DFT results

Ta-Ni compound Ta$_{6}$Ni$_{7}$ [R$\bar{3}$m, rhombohedral], (01$\bar{1}$2) face | r2SCAN meta-GGA | surface energy γ 2.88 J m⁻²
Ta-Ga compound Ta$_{3}$Ga$_{2}$ [P4/mbm, tetragonal] | r2SCAN meta-GGA | compression modulus 201 GPa
Ir-Ni-Au compound Ir$_{4}$NiAu [P4/mmm, tetragonal] | r2SCAN meta-GGA | volume per atom 14.2 Å3/atom
V-Pt-Al compound VPtAl$_{2}$ [P4/mmm, tetragonal] | r2SCAN meta-GGA | reflectance dip wavelength 590 nm | reflectance at the dip minimum 41 %
CsClF [I4/mmm] | DFT (PBEsol) | heat of formation -1.89 eV atom⁻¹
Sr2FeSbO6 [I4/m] | r2SCAN+U | net magnetic moment μ 0.00 μB per atom
CsCa(N$_{3}$)$_{3}$·H$_{2}$O [P$\bar{1}$, triclinic] | r2SCAN meta-GGA | energy offset between the first and second valence bands 0.03 eV
HfGe [Fm-3m] | r2SCAN meta-GGA | density of states at the Fermi level 0.21 per eV per atom
samarium trifluoride [Pnma, orthorhombic] | r2SCAN meta-GGA | electron band mass 2.30 m₀
La$_{7}$GaBi$_{2}$N$_{2}$ (lanthanum gallium bismuth nitride) [I4/mmm, tetragonal] | r2SCAN+rVV10 | mean net atomic charge of La from Bader analysis 1.28 e | mean net atomic charge of Ga from Bader analysis -1.84 e | mean net atomic charge of Bi from Bader analysis -1.74 e | mean net atomic charge of N from Bader analysis -1.82 e
La-Rh-Ga compound La$_{3}$Rh$_{4}$Ga$_{4}$ [C2/m, monoclinic] | r2SCAN meta-GGA | width of the photon-energy range with hyperbolic dispersion 0.00 eV | mean interband ε″ (800–2500 nm) 41
Al- or Ga-site Be at the Al$_{0.25}$Ga$_{0.75}$N-on-GaN(0001) interface, areal density 2.85 × 10¹⁴ cm⁻² | HSE06 hybrid DFT | energy to transfer the dopant from the GaN interior to the interface 0.00 eV | energy to transfer the dopant from the Al$_{0.25}$Ga$_{0.75}$N interior to the interface -0.03 eV | energy change on moving the impurity from the interior of GaN to the interior of Al$_{0.25}$Ga$_{0.75}$N 0.04 eV